Calculated properties

formula, symmetry, system, theory, result
rhombohedral Cs4La3PuO8, #166, -, r²SCAN, net magnetic moment μ 0.31 μ_B/atom
trigonal KTlF4, #144, -, r²SCAN, single-crystal elastic constant C11 89.7 GPa; single-crystal elastic constant C12 42.8 GPa; single-crystal elastic constant C13 36.6 GPa; single-crystal elastic constant C33 86.5 GPa; single-crystal elastic constant C44 18.2 GPa; single-crystal elastic constant C14 2.6 GPa
infinite-layer SrCuO2, #123, "Gd_Sr defect, sublattice concentration 1/8", GGA-PBEsol, lattice parameter a 3.898 Å; cell parameter along the c axis 3.368 Å; mean dopant–neighbour distance over the 8 closest atoms 2.447 Å; change in average atomic volume -0.958 %
tetragonal ZnGaAlS4, #82, under an applied pressure of 1 GPa, DFT-LDA, electron effective mass 0.31 m_0
rhombohedral Cs3LiPa3Se8, #166, -, r²SCAN+rVV10, magnitude of ms(Pa) with SOC 0.86 μ_B; total ms (with SOC) 2.78 μB per formula unit
monoclinic C11H11F2NO3, #4, -, r²SCAN+rVV10, n(N 2p) per atom summed over filled states 3.8; occupied N 2p band center relative to the valence band maximum -5.69 eV; n(F 2p) per atom summed over filled states 5.2; occupied F 2p band center relative to the valence band maximum -5.53 eV
rhombohedral Pd4Cu2Ag, #166, -, r²SCAN, ρλ along the worst axis 17.8 ×10⁻¹⁶ Ω m²
Bi3TaO7, C2221, electrons, r²SCAN + spin-orbit coupling, maximum PF/τ at 300 K 12 ×10¹⁰ W/(m K² s); maximum PF/τ at 600 K 21 ×10¹⁰ W/(m K² s); maximum PF/τ at 900 K 24 ×10¹⁰ W/(m K² s)